Simulation summary

U<sub>2</sub>Fe<sub>3</sub>Si [P6<sub>3</sub>/mmc] was studied in r2SCAN, where its unit-cell volume equals 179.6 Å³ and its number of atoms in the cell equals 12.

CaLuCuS3 [Cmcm] was studied in HSE06, where its unit-cell volume equals 483.4 Å³ and its number of formula units Z equals 4.

Within optB88-vdW, CsGeSbI<sub>6</sub> [P312] (remark: doubtful: it relaxed to a cell whose proportions differ from the given one's by over 8%) is found to have a unit-cell volume of 429.7 Å³, a number of formula units Z of 1 and a volume per atom of 47.74 Å³.

In<sub>2</sub>AlN<sub>3</sub> [I-4m2] was studied in PBEsol, where its unit-cell volume equals 163.6 Å³ and its number of atoms in the cell equals 12.

InAlZnO<sub>4</sub> [Cm] was studied in SevenNet-l3i5 (machine-learned potential), where its unit-cell volume equals 162.8 Å³ and its number of formula units Z equals 2.

UMoB4 [Cmmm] was studied in r2SCAN, where its unit-cell volume equals 253.7 Å³ and its number of atoms in the cell equals 24.

Within r²SCAN+rVV10, Mg2CdTeSe2 [Cmc21] is found to have a unit-cell volume of 692.6 Å³, a number of formula units Z of 4 and a volume per atom of 28.86 Å³.

Within PBEsol, Pt2Mo-type MoNi<sub>2</sub> is found to have a unit-cell volume of 71.36 Å³, a number of formula units Z of 2 and a volume per atom of 11.89 Å³.

Na<sub>4</sub>Au<sub>3</sub> [I-43d] was studied in PBEsol, where its unit-cell volume (28 atoms) equals 656.6 Å³.

MgFeSiO<sub>4</sub> [Imm2] was studied in PBEsol, where its unit-cell volume equals 268.5 Å³ and its number of formula units Z equals 4.

TaMoS<sub>4</sub> [Cmm2] was studied in r²SCAN+rVV10, where its unit-cell volume equals 228.0 Å³ and its number of atoms in the cell equals 12.

NbRh [P4/mmm] was studied in r2SCAN, where its unit-cell volume equals 31.27 Å³, its number of formula units Z equals 1 and its volume per atom equals 15.64 Å³.

1T-molybdenum diselenide was studied in r²SCAN+D3(BJ), where its unit-cell volume equals 60.99 Å³ and its number of formula units Z equals 1.

Within r²SCAN+U, FeGaF6 [R-3] is found to have a unit-cell volume (hexagonal axes) of 289.4 Å³ and a number of atoms in the cell of 24.

AlBN<sub>2</sub> [R3m] was studied in PBEsol, where its unit-cell volume (hexagonal axes, 12 atoms) equals 98.36 Å³.

Within SevenNet-l3i5 (machine-learned potential), Cs2ZrPAs [Immm] (remark: doubtful: it relaxed to a cell whose proportions differ from the given one's by over 8%) is found to have a unit-cell volume of 442.4 Å³ and a number of atoms in the cell of 10.

Within LDA, Ti<sub>4</sub>V<sub>3</sub>N<sub>7</sub> [C2/m] is found to have a unit-cell volume (Z = 2) of 244.7 Å³.

Within rev-vdW-DF2, Na<sub>2</sub>Zn<sub>3</sub>PdCl<sub>12</sub> [P-31m] is found to have a unit-cell volume (18 atoms) of 407.0 Å³.

Within PBEsol, SrZrPt<sub>2</sub> [P4/mmm] is found to have a unit-cell volume of 84.73 Å³ and a number of formula units Z of 1.

Be2PN3 [Cmc21] was studied in MACE-MPA-0 (machine-learned potential), where its unit-cell volume (24 atoms) equals 190.0 Å³.

HfSi<sub>4</sub>Ge<sub>5</sub> [Cm] was studied in PBEsol, where its unit-cell volume equals 447.9 Å³ and its number of formula units Z equals 2.

CaInVF<sub>6</sub> [P312] was studied in PBEsol, where its unit-cell volume (9 atoms) equals 155.3 Å³.

Within WC, Ti6In2N [Fm-3m] is found to have a unit-cell volume (36 atoms) of 567.6 Å³.

CsNbI3 [P63/mmc] was studied in PBE, where its unit-cell volume (10 atoms) equals 412.3 Å³.